DFT results

compound & space group & functional & Np–F nearest-neighbor distance [angstrom] & Br–F nearest-neighbor distance [angstrom] & Np–Br nearest-neighbor distance [angstrom] \\
\hline
Br2FNp & R3m, rhombohedral & r2SCAN+rVV10 & 2.39 & 3.07 & 3.08 \\